DFT results

Q: What does PBEsol give for In3AlAs4 (space group P3m1)?
A: The unit cell volume is 214.5 Å³ and the number of formula units Z is 1.

Q: What does TM give for InZn (space group Fd-3m)?
A: The unit cell volume (Z = 8) is 321.4 Å³ and the volume per atom is 20.09 Å³.

Q: What does PBEsol give for Fe2Pt3Pd3 (space group P4mm)?
A: The unit cell volume is 113.2 Å³ and the number of atoms in the cell is 8.

Q: What does PBE give for monoclinic copper indium thiophosphate (CuInP2S6) (space group Cc, #9)?
A: The unit cell volume is 988.0 Å³, the number of atoms in the cell is 40 and the volume per atom is 24.70 Å³.

Q: What does PBE give for trigonal WTaAl2 (space group P3m1, #156)?
A: The unit cell volume is 199.7 Å³, the number of formula units Z is 3 and the volume per atom is 16.64 Å³.

Q: What does PET-OMat-S (machine-learned potential) give for cubic zirconium(IV) nitride (Zr3N4) (space group I-43d, #220)?
A: The unit cell volume (Z = 4) is 447.5 Å³.

Task: estimate the r2SCAN result for orthorhombic Mg2Co (space group Fddd, #70).
Answer: unit cell volume 819.8 Å³, number of formula units Z 16 and volume per atom 17.08 Å³

Q: What does MS-PBEl give for trigonal KLiCdO2 (space group P3m1, #156)?
A: The unit cell volume (5 atoms) is 75.81 Å³.

Task: estimate the r2SCAN result for rock-salt HfC (space group Fm-3m).
Answer: unit cell volume 99.94 Å³ and number of atoms in the cell 8

Q: What does PBEsol give for rhombohedral Mg2Co3As (space group R-3m, #166)?
A: The unit cell volume (hexagonal axes, 18 atoms) is 236.3 Å³ and the volume per atom is 13.13 Å³.

Task: estimate the r²SCAN+U result for orthorhombic MgCrBO4 (space group Pnma, #62).
Answer: unit cell volume (28 atoms) 254.5 Å³

Task: estimate the TM result for orthorhombic YSc2InN4 (space group Pmmm, #47).
Answer: unit cell volume 100.7 Å³ and number of atoms in the cell 8